DFT results

Calculations on Ni₅Lu (P6/mmm, #191) with HSE06 (remark: doubtful: the run may have ended in a false, metastable or unconverged electronic or spin state) yield a net moment of 2.26 μB/formula unit.
Calculations on Mo2As3 (C2/m) with r²SCAN yield a total magnetic moment of 0.00 μB/formula unit.
With r²SCAN, we obtain for TcCuO₄ (P2₁/c, #14) a total spin moment per formula unit of 0.00 μB.
Calculations on IrSc₂Lu₄O₁₂ (P1, #1) with HISS (remark: another spin order may be lower) yield a total magnetic moment of 3.00 μB per formula unit.
Calculations on PdAgCo₄ (P4/mmm, #123) with r²SCAN (remark: another spin order may be lower) yield a total spin moment of 7.71 μB/formula unit.
Calculations on Ruddlesden-Popper Sr2TiO4 (I4/mmm) with HSE06 yield a net magnetic moment of 0.00 μB per formula unit.
Calculations on PdFe₇ (Im3̄m, #229) with LDA yield a magnetic moment of 16.32 μB per formula unit.
With r²SCAN, we obtain for Ho3InNF (P4/mmm) (remark: 4f moments left out) a total magnetic moment of 0.00 μB per formula unit.
With r²SCAN+rVV10, we obtain for zirconium molybdate (C2/m, #12) a magnetic moment of 0.00 μB/formula unit.
With r²SCAN, we obtain for Ni6CuZn3 (P21/m) a total spin moment of 0.00 μB per formula unit.
Calculations on Be₄ZnS₅ (Cmc2₁, #36) with r²SCAN yield a M_tot of 0.00 μB per formula unit.
Calculations on Ru₃LuO₉ (P2₁/m, #11) with r²SCAN yield a total spin moment of 0.00 μB per formula unit.
With r²SCAN, we obtain for AuCoY₂O₆ (R3̄, #148) (remark: doubtful; another spin order may be lower) a total magnetic moment per formula unit of 2.0 μB.
Calculations on V₂NiAg₂F₁₄ (C2/m, #12) with r²SCAN (remark: another spin order may be lower) yield a total spin moment of 4.0 μB/formula unit.
With r²SCAN, we obtain for CdSrC₄ (Fmmm, #69) a total magnetic moment per formula unit of 0.00 μB.
With r²SCAN, we obtain for Al₂AuMo (P4/mmm, #123) a total spin moment of 0.00 μB per formula unit.
Calculations on Mo₄Nd₂LiKO₁₆ (C2/c, #15) with r²SCAN+rVV10 (remark: 4f moments left out) yield a total magnetic moment per formula unit of 0.00 μB.
Calculations on GdZrO4 (Pbam) with r²SCAN+rVV10 yield a magnetic moment per formula unit of 0.00 μB.
With r²SCAN, we obtain for MnRbIO₆ (P312, #149) a M_tot of 0.00 μB per formula unit.
Calculations on Al₆Ag₃Ni₂Co (Pm, #6) with r²SCAN (remark: another spin order may be lower) yield a total magnetic moment per formula unit of 0.69 μB.
Calculations on GaSc₄S₃ (P6₃/mmc, #194) with r²SCAN yield a magnetic moment of 0.00 μB/formula unit.
With r²SCAN+U, we obtain for FeMnF₄ (P4̄m2, #115) a net moment per formula unit of 0.00 μB.
Calculations on TiAmO₃Cl (C2/m, #12) with r²SCAN yield a net magnetic moment of 6.0 μB/formula unit.
With PBE, we obtain for LiBaP (P-6m2) a total spin moment per formula unit of 0.00 μB.
With r²SCAN+rVV10, we obtain for InGdBr₆ (C2, #5) (remark: the magnetic order is undecided) a net moment per formula unit of 7.00 μB.
With r²SCAN+U, we obtain for chromium(II) orthosilicate (P4₂/mcm, #132) a M_tot of 0.00 μB per formula unit.
Calculations on Cr₃TlS₅ (C2/m, #12) with r²SCAN+rVV10 yield a total spin moment of 0.00 μB/formula unit.
With r²SCAN+rVV10, we obtain for BiPbThTb (F4̄3m, #216) (remark: 4f moments left out) a total magnetic moment per formula unit of 0.67 μB.
Calculations on CrLiRb₂I₆ (C2/m, #12) with r²SCAN+U+rVV10 yield a magnetic moment of 0.00 μB per formula unit.
Calculations on SnP (P2/m) with r²SCAN+rVV10 yield a total magnetic moment per formula unit of 0.00 μB.
Calculations on Fe7SnN2 (I-42m) with r²SCAN (remark: the magnetic order is undecided) yield a total magnetic moment per formula unit of 0.00 μB.
With r²SCAN+SOC, we obtain for TiTaCoAl5 (P4/mmm) (remark: not the ground state) a magnetic moment of 3.42 μB per formula unit.